GGA-PBEsol run on ordered Ge0.5625Si0.4375 [R3m, no. 160], neutral Ge vacancy (V_{Ge}) (site 5 of 9), 48-atom cell, Ge-rich (remark: doubtful) finished: energy of formation = 2.11 eV
HSE run on MnSn2SbO8 [Cmmm, no. 65], neutral Sb antisite on the Sn site (Sb_{Sn}), 24-atom cell, from the pure elements (remark: doubtful: it includes the strain energy of another functional's geometry) finished: energy of formation = 1.13 eV
MS-B86bl run on MgV3O4F4 [Pm], neutral O vacancy (site 1 of 4), 24-atom cell, from the pure elements (remark: doubtful: it includes the strain energy of another functional's geometry) finished: energy of formation = 5.06 eV
OFR2 run on MoNi2Si3 [Pmc21, no. 26], neutral Ni vacancy (V_{Ni}) (next to 3 Mo, 2 Ni and 5 Si), 24-atom cell, from the pure elements (remark: doubtful: it includes the strain energy of another functional's geometry) finished: energy of formation = 2.07 eV
GGA-PBEsol run on Ag3PtF7 [Cm], neutral Ag vacancy (3-fold site), 33-atom cell, from the pure elements finished: energy of formation = 0.75 eV
HSE run on GaB2As2Sb [Cm], neutral F interstitial, 30-atom cell, from the pure elements (remark: doubtful: it includes the strain energy of another functional's geometry) finished: energy of formation = -1.88 eV
r²SCAN run on TaPd [P4/nmm, no. 129], neutral Ta vacancy (V_{Ta}), Ta-rich finished: energy of formation = 2.71 eV
r2SCAN+D3(BJ)-ATM run on CdZnGeO4 [Cm, no. 8], neutral Cd vacancy (V_{Cd}) (5-fold site), 28-atom cell, from the pure elements finished: energy of formation = 4.82 eV
r2SCAN+U run on Fe2TiO5 [C2/c, no. 15], neutral O vacancy (V_{O}), site 8f at 0.08 0.33 0.45, O-rich finished: energy of formation = 3.87 eV
HSE run on Pb5SnS5Te [Cm, no. 8], neutral Pb vacancy (V_{Pb}) (site 1 of 5), 36-atom cell, from the pure elements (remark: doubtful: it includes the strain energy of another functional's geometry) finished: energy of formation = 1.65 eV
r²SCAN run on MgCu3Au4 [I4/mmm], neutral Cu vacancy, Cu-rich finished: energy of formation = 0.37 eV
GGA-PBEsol run on AlSb [P42/mnm, no. 136], neutral He interstitial (He_{i}), 32-atom cell, Al-rich finished: energy of formation = 0.35 eV
r²SCAN run on Bi4Ge3O12 [I-43d, no. 220], neutral O vacancy (V_{O}), O-rich finished: energy of formation = 3.53 eV
r²SCAN run on La9In3C2 [P-3m1, no. 164], neutral In antisite on the La site (In_{La}) (14-fold site), 28-atom cell, from the pure elements finished: energy of formation = 0.86 eV
r²SCAN run on Pd5InSe [P4/mmm, no. 123], neutral Se vacancy (V_{Se}), Se-rich finished: energy of formation = 1.55 eV
vdW-DF-cx run on Ti10CuSb5 [C2, no. 5], neutral H interstitial (H_{i}), 32-atom cell, from the pure elements (remark: doubtful: it includes the strain energy of another functional's geometry) finished: energy of formation = -0.52 eV